Calculated properties

[r²SCAN] U2Ir3Si5 [Ibam]: ΔE_hull = 0.0 meV/atom, cohesive energy of the solid = 6.42 eV/atom, total density of states (TDOS) at EF = 0.53 per eV per atom, γ_bare = 12.4 mJ/(mol K²), theoretical density = 11.81 g/cc, formation enthalpy with spin-orbit coupling = -0.859 eV/atom
[r²SCAN] CePtZn [Pnma]: ΔE_hull = 0.0 meV/atom, cohesive energy of the solid = 4.65 eV/atom, total density of states (TDOS) at EF = 1.42 per eV per atom, γ_bare = 10.02 mJ/(mol K²), theoretical density = 10.77 g/cc, formation enthalpy with spin-orbit coupling = -0.928 eV/atom
[r²SCAN] Rh6IrZn [P4/mmm]: ΔE_hull = 19 meV/atom, cohesive energy of the solid = 5.26 eV/atom, total density of states (TDOS) at EF = 0.84 per eV per atom, γ_bare = 15.92 mJ/(mol K²), theoretical density = 13.21 g/cc, formation enthalpy with spin-orbit coupling = -0.105 eV/atom
[r²SCAN] Mg6Ga5Ge [Cmmm]: ΔE_hull = 97 meV/atom, cohesive energy of the solid = 2.48 eV/atom, total density of states (TDOS) at EF = 0.34 per eV per atom, γ_bare = 9.5 mJ/(mol K²), theoretical density = 4.24 g/cc
[r²SCAN] HoOs2Si2 [I4/mmm] (remark: 4f levels left out): ΔE_hull = 0.0 meV/atom, total density of states (TDOS) at EF = 0.51 per eV per atom, γ_bare = 6.00 mJ/(mol K²), theoretical density = 12.1 g/cc, formation enthalpy with spin-orbit coupling = -0.792 eV/atom
[r²SCAN] Hf4FeAl [P4/mcc]: ΔE_hull = 84 meV/atom, cohesive energy of the solid = 5.77 eV/atom, total density of states (TDOS) at EF = 0.72 per eV per atom, γ_bare = 10.20 mJ/(mol K²), theoretical density = 11.34 g/cc, formation enthalpy with spin-orbit coupling = -0.160 eV/atom
[r²SCAN+rVV10] Ti3NbSe8 [R-3m]: ΔE_hull = 25 meV/atom, cohesive energy of the solid = 4.80 eV/atom, total density of states (TDOS) at EF = 0.44 per eV per atom, γ_bare = 12.5 mJ/(mol K²), theoretical density = 5.31 g/cc
[r²SCAN] Ag8InGa2 [C2/m]: ΔE_hull = 21 meV/atom, cohesive energy of the solid = 2.83 eV/atom, total density of states (TDOS) at EF = 0.27 per eV per atom, γ_bare = 7.0 mJ/(mol K²), theoretical density = 9.68 g/cc
[r²SCAN] HfZr3Se6 [C2/m]: ΔE_hull = 27 meV/atom, cohesive energy of the solid = 5.41 eV/atom, total density of states (TDOS) at EF = 0.49 per eV per atom, γ_bare = 11.5 mJ/(mol K²), theoretical density = 6.66 g/cc, formation enthalpy with spin-orbit coupling = -1.543 eV/atom
[r²SCAN+rVV10] La6InTe5 [C2/m]: ΔE_hull = 0.0 meV/atom, cohesive energy of the solid = 5.03 eV/atom, total density of states (TDOS) at EF = 0.50 per eV per atom, γ_bare = 14.2 mJ/(mol K²), theoretical density = 6.42 g/cc, formation enthalpy with spin-orbit coupling = -1.648 eV/atom
[r²SCAN] TbAu2Al2 [P4/nmm] (remark: 4f levels left out): ΔE_hull = 0.0 meV/atom, total density of states (TDOS) at EF = 0.40 per eV per atom, γ_bare = 4.75 mJ/(mol K²), theoretical density = 10.35 g/cc, formation enthalpy with spin-orbit coupling = -0.796 eV/atom
[r²SCAN] YNiIr [Imma]: ΔE_hull = 0.0 meV/atom, cohesive energy of the solid = 5.97 eV/atom, total density of states (TDOS) at EF = 0.80 per eV per atom, γ_bare = 5.67 mJ/(mol K²), theoretical density = 11.46 g/cc, formation enthalpy with spin-orbit coupling = -0.676 eV/atom
[r²SCAN] ThTl3 [Pm-3m]: ΔE_hull = 0.0 meV/atom, cohesive energy of the solid = 3.28 eV/atom, total density of states (TDOS) at EF = 0.65 per eV per atom, γ_bare = 6.12 mJ/(mol K²), theoretical density = 12.65 g/cc, formation enthalpy with spin-orbit coupling = -0.281 eV/atom [lab value: density 13.11 g/cm³ (L12, 298 K, X-ray powder diffraction)]
[r²SCAN] YMg2Pd4Zn [R-3m]: ΔE_hull = 73 meV/atom, cohesive energy of the solid = 3.87 eV/atom, total density of states (TDOS) at EF = 0.42 per eV per atom, γ_bare = 8.00 mJ/(mol K²), theoretical density = 7.73 g/cc
[r²SCAN] YGa [Pm-3m]: ΔE_hull = 118 meV/atom, cohesive energy of the solid = 4.13 eV/atom, total density of states (TDOS) at EF = 0.38 per eV per atom, γ_bare = 1.80 mJ/(mol K²), theoretical density = 5.81 g/cc
[r²SCAN] BaPtAgSn2 [P4/nmm]: ΔE_hull = 0.0 meV/atom, cohesive energy of the solid = 4.10 eV/atom, total density of states (TDOS) at EF = 0.45 per eV per atom, γ_bare = 5.30 mJ/(mol K²), theoretical density = 8.88 g/cc, formation enthalpy with spin-orbit coupling = -0.662 eV/atom
[r²SCAN] Mg2Au4Ga [C2/m]: ΔE_hull = 111 meV/atom, cohesive energy of the solid = 3.19 eV/atom, total density of states (TDOS) at EF = 0.28 per eV per atom, γ_bare = 4.62 mJ/(mol K²), theoretical density = 11.5 g/cc, formation enthalpy with spin-orbit coupling = -0.348 eV/atom
[r²SCAN+rVV10] SrLaY2Se4 [P2/m]: ΔE_hull = 23 meV/atom, cohesive energy of the solid = 5.38 eV/atom, total density of states (TDOS) at EF = 0.44 per eV per atom, γ_bare = 8.40 mJ/(mol K²), theoretical density = 5.74 g/cc
[r²SCAN] Ca2MgSn [P4/mmm]: ΔE_hull = 109 meV/atom, cohesive energy of the solid = 2.75 eV/atom, total density of states (TDOS) at EF = 0.30 per eV per atom, γ_bare = 2.80 mJ/(mol K²), theoretical density = 3.27 g/cc, formation enthalpy with spin-orbit coupling = -0.471 eV/atom
[r²SCAN] Hf4NbSn3 [I4/mcm]: ΔE_hull = 12 meV/atom, cohesive energy of the solid = 5.60 eV/atom, total density of states (TDOS) at EF = 0.66 per eV per atom, γ_bare = 12.56 mJ/(mol K²), theoretical density = 11.4 g/cc, formation enthalpy with spin-orbit coupling = -0.400 eV/atom
[r²SCAN+rVV10] Cs3Ag2Br6 [I4/mmm]: ΔE_hull = 16 meV/atom, cohesive energy of the solid = 2.91 eV/atom, total density of states (TDOS) at EF = 0.14 per eV per atom, γ_bare = 3.5 mJ/(mol K²), theoretical density = 4.53 g/cc
[r²SCAN] NaIrIn3 [Cmmm]: ΔE_hull = 22 meV/atom, cohesive energy of the solid = 3.33 eV/atom, total density of states (TDOS) at EF = 0.37 per eV per atom, γ_bare = 4.30 mJ/(mol K²), theoretical density = 8.28 g/cc, formation enthalpy with spin-orbit coupling = -0.241 eV/atom
[r²SCAN] BaAg3Si [P4/nmm]: ΔE_hull = 39 meV/atom, cohesive energy of the solid = 3.30 eV/atom, total density of states (TDOS) at EF = 0.43 per eV per atom, γ_bare = 5.05 mJ/(mol K²), theoretical density = 7.01 g/cc
[r²SCAN] Mg6Pt2Sn [Immm]: ΔE_hull = 75 meV/atom, cohesive energy of the solid = 3.27 eV/atom, total density of states (TDOS) at EF = 0.38 per eV per atom, γ_bare = 8.10 mJ/(mol K²), theoretical density = 5.88 g/cc, formation enthalpy with spin-orbit coupling = -0.488 eV/atom